Simulation summary

- hexagonal gallium monotelluride (space group P6_3/mmc), 600 K: r2SCAN+rVV10 lattice thermal conductivity 5.5 W/(m K), isotopically pure lattice thermal conductivity 5.6 W/(m K), lattice thermal conductivity in 100 nm grains 3.4 W/(m K), lattice thermal diffusivity 4.0 mm²/s, isochoric heat capacity 1.35 MJ/(m³ K), heat capacity weighted anharmonic linewidth percent of frequency 1.7
- Sr2FeO3Br (space group P4/nmm): r2SCAN+U+rVV10 bulk modulus 57 GPa
- BiInO3 (space group Pna21), O vacancy, site 4a at 0.17 0.16 0.23, in the growth that favours it most: r2SCAN with HSE06 band edges (remark: further charges may be stable) formation energy with Fermi level at valence band top (charge +2) -2.54 eV, formation energy with Fermi level at valence band top (charge +1) -0.08 eV, formation energy with Fermi level at valence band top (charge 0) 2.13 eV
- 3c-Fe7Se8: DFT-r2SCAN shear modulus 29.2 GPa, Young's modulus 76.4 GPa, Poisson ratio 0.31, density 6.16 g/cm³, hydrostatic bulk modulus 66.7 GPa, universal anisotropy index 0.18
- Ti2Mn2Fe2GeSi (space group P-4m2): DFT-r2SCAN shear modulus 44.7 GPa, Young's modulus 120 GPa, Poisson ratio 0.34, density 6.54 g/cm³, hydrostatic bulk modulus 127 GPa, universal anisotropy index 7.9
- NbPdAg (space group I4mm): DFT-r2SCAN (remark: doubtful: the cell is unstable against strain in DFT) elastic constant C11 170.1 GPa, elastic constant C12 220.5 GPa, elastic constant C13 142.9 GPa, elastic constant C33 258.5 GPa, elastic constant C44 76.89 GPa
- Pt2Cu3Zn3 (space group Pmmm): DFT-HSE06 density of states within about 0.4 eV of the Fermi level 0.239 states/eV per atom
- I4/mcm pentavanadium trisilicide (110)/I-42m Ag2BaGeS4(001) interface, lattice match 2: r2SCAN+rVV10 shortest distance across 2.29 Å, interface dipole -0.114 eV
- YbCrTeO6 (space group P-31c): r2SCAN+U field gradient Vzz (O) 9.93 ×10²¹ V/m², field gradient's asymmetry (O) 0.76, quadrupole coupling size (O) 6.15 MHz, highest NQR line (O) 1.69 MHz
- calcium monosilicide/zinc telluride (110) stack: DFT-r2SCAN interface energy -1.00 J/m²
- Mg2TiRh4Ga (space group P4/mmm): DFT-r2SCAN reflectance (450 nm) 53 %, reflectance (550 nm) 50 %, reflectance (633 nm) 51 %, reflectance (650 nm) 51 %
- C13H10Br2N2 (space group C2/c): r2SCAN+rVV10 mean Bader basin volume (C) 8.8 Å³, mean Bader basin volume (H) 6.3 Å³, mean Bader basin volume (N) 22.0 Å³, mean Bader basin volume (Br) 37.1 Å³
- CsK2AuO2 (space group Pnma): DFT-r2SCAN field gradient Vzz (Cs) -10.4 ×10²¹ V/m², field gradient's asymmetry (Cs) 0.15, quadrupole coupling size (Cs) 0.866 MHz, highest NQR line (Cs) 0.185 MHz, field gradient Vzz (K) 3.49 ×10²¹ V/m², field gradient's asymmetry (K) 0.42
- MgZn3O4 (space group P3m1): DFT-HSE06 lattice thermal conductivity in its best direction at 300 K by the Boltzmann equation in HSE06 44.59 W/(m K)
- ZrZn (space group Pm-3m): HSE06+SOC undoped conductivity over relaxation time (300 K) 81 ×10¹⁸ per Ω m s, undoped conductivity over relaxation time (600 K) 92 ×10¹⁸ per Ω m s, undoped conductivity over relaxation time (900 K) 110 ×10¹⁸ per Ω m s
- Rb2NaRhCl6 (space group P-3m1): r2SCAN+rVV10 (remark: without LO-TO splitting) highest zone-center phonon frequency 319 cm⁻¹